DFT results

CeVSbO6 [No. 163] by r²SCAN+U => shear modulus 60.5 GPa, Young's modulus 162 GPa, Poisson ratio 0.34, density 5.92 g/cm³, hydrostatic bulk modulus 164 GPa, universal anisotropy index 0.75
Ta5Mn4Ni [No. 123] by optB86b-vdW => density of states within about 0.2 eV of the Fermi level 0.620 states/eV per atom
SrAl2As2 [No. 166], at 600 K by r²SCAN+rVV10 => lattice thermal conductivity 5.7 W/(m K), isotopically pure lattice thermal conductivity 5.7 W/(m K), lattice thermal conductivity in 100 nm grains 4.3 W/(m K), lattice thermal diffusivity 3.5 mm²/s, isochoric heat capacity 1.65 MJ/(m³ K), heat capacity weighted anharmonic linewidth percent of frequency 1.8
Ca6HfS8 [No. 225], at 300 K by r²SCAN => lattice thermal conductivity 5.5 W/(m K), isotopically pure lattice thermal conductivity 5.5 W/(m K), lattice thermal conductivity in 100 nm grains 3.6 W/(m K), lattice thermal diffusivity 3.5 mm²/s, isochoric heat capacity 1.58 MJ/(m³ K), heat capacity weighted anharmonic linewidth percent of frequency 0.96
ordered Sr0.5Ca0.5SnO3 [No. 31] by r²SCAN => rms displacement along one axis at 298 K (Sr) 0.078 Å, rms displacement along one axis at 298 K (Ca) 0.085 Å, rms displacement along one axis at 298 K (Sn) 0.053 Å, rms displacement along one axis at 298 K (O) 0.084 Å
β-Y2NCl3 [No. 12] by r²SCAN => distance to the next valence band 0.44 eV
AlN, N vacancy defect (Vac_{N}) by HSE => zero phonon line (hole capture at charge 0) 4.24 eV, relaxation energy (hole capture at charge 0) 0.90 eV, mean phonon energy (hole capture at charge 0) 68 meV, lower bound on the Huang Rhys factor (hole capture at charge 0) 13.3, classical barrier to nonradiative capture (hole capture at charge 0) 3.10 eV, emission peak if radiative (hole capture at charge 0) 3.34 eV
marcasite-type RuSb2, n-type conduction by HSE06+SOC => Seebeck coefficient at 900 K (doping 1e+18 per cm³) 99 μV/K, Seebeck coefficient at 900 K (doping 1e+19 per cm³) -201 μV/K, Seebeck coefficient at 900 K (doping 1e+20 per cm³) -263 μV/K, Seebeck coefficient at 900 K (doping 1e+21 per cm³) -109 μV/K
Cs2PtF6 [No. 164] by r²SCAN => volume 19 Å³/atom
BaZn2Sb2 [Pnma], holes by HSE06+SOC => Seebeck coefficient at 900 K (doping 1e+18 per cm³) -55 μV/K, Seebeck coefficient at 900 K (doping 1e+19 per cm³) -27 μV/K, Seebeck coefficient at 900 K (doping 1e+20 per cm³) 124 μV/K
SO2 [P21], at 3 GPa by rVV10 => lowest optical phonon at the zone centre (negative if imaginary) 80.44 cm⁻¹
KZnP [No. 187] by r²SCAN+SOC => valence spin splitting 0.00 meV, conduction spin splitting 0.00 meV
Na2AuP [No. 15] by HSE => volume 24 Å³/atom
AgMnSe2 [No. 6] by r²SCAN => electron mass (along b) 0.38 m_e, electron mass (at 3° from [101]) 0.90 m_e, electron mass (at 10° from [10−1]) 20 m_e
RhSn [No. 198] by r²SCAN => interband ε2 (3 eV) 13, interband ε2 (5 eV) 15
CsBiS2 [R3m] by B3PW91 => computed smallest direct gap 2.635 eV [measured: CsBiS2 (β, CsSbS2 type, P21/c): band gap 1.43 eV]